Calculated properties

[r²SCAN+rVV10] orthorhombic Pr₂Pt₃Sr [Cmcm] (remark: 4f moments left out): net magnetic moment = 0.00 μB per atom